LDA predicts that InSiO₃ (P3̄1m) has a unit cell volume of 131.9 Å³, a number of formula units Z of 2 and a volume per atom of 13.19 Å³.

EAM (force field) predicts that L11 PtCo (R-3m) has a unit cell volume (hexagonal axes) of 77.46 Å³, a number of atoms in the cell of 6 and a volume per atom of 12.91 Å³.

r2SCAN+rVV10 predicts that Na₃LiAt₄ (Cmmm) has a unit cell volume of 546.4 Å³ and a number of formula units Z of 2.

HSE06 predicts that CoNiAl₂ (P4/mmm) has a unit cell volume (Z = 1) of 45.82 Å³ and a volume per atom of 11.45 Å³.

PBE predicts that CsCu₂VSe₄ (Ama2) has a unit cell volume of 896.6 Å³, a number of atoms in the cell of 32 and a volume per atom of 28.02 Å³.

r2SCAN+D4 predicts that BiTeI (P3m1) has a unit cell volume (Z = 1) of 117.1 Å³.

PBE gives rock-salt BaS (Fm-3m) a unit cell volume (8 atoms) of 265.2 Å³.

r2SCAN gives Y2CuSn (P4/mmm) a unit cell volume of 96.19 Å³ and a number of formula units Z of 1.

r2SCAN+rVV10 gives Li₃GaBi₂ (Ibam) a unit cell volume (24 atoms) of 581.3 Å³.

PET-OMAD-S+D3(BJ) (machine-learned potential) predicts that Ag2ZnGeSSe3 (Cm) has a unit cell volume of 360.3 Å³, a number of atoms in the cell of 16 and a volume per atom of 22.52 Å³.

r2SCAN+rVV10 gives Ni₂GeSe₃ (P3̄m1) a unit cell volume (12 atoms) of 209.8 Å³.

PBEsol gives La₃Ni₄Si₄ (Immm) a unit cell volume (22 atoms) of 394.2 Å³ and a volume per atom of 17.92 Å³.